Simulation summary

intermetallic NiAu14In (space group #38) / r2SCAN / E_hull 29 meV atom⁻¹ / atomisation energy per atom 3.44 eV/atom / DOS at the Fermi level 0.33 per eV per atom / bare linear specific-heat coefficient γb 12.3 mJ/(mol K²) / calculated density 17.57 g cm⁻³ / ΔEf with SOC -0.010 eV/atom
VCrAlC (vanadium chromium aluminum carbide) (space group #187) / r2SCAN / E_hull 61 meV atom⁻¹ / atomisation energy per atom 5.20 eV/atom / DOS at the Fermi level 0.43 per eV per atom / bare linear specific-heat coefficient γb 4.04 mJ/(mol K²) / calculated density 5.08 g cm⁻³
intermetallic Rh2Ni3, slab cut parallel to the (0001) plane, about 10 Å thick ({111} on the underlying cubic axes), with Co for the outermost Ni / PBEsol+DMFT / Sommerfeld coefficient 132.20 mJ/(mol K²)
a-Se0.59Sb0.41 / r²SCAN+rVV10 (remark: a learned potential made the glass) / vibrational entropy at 300 K 5.45 k_B per atom / vibrational zero-point energy 21.5 meV atom⁻¹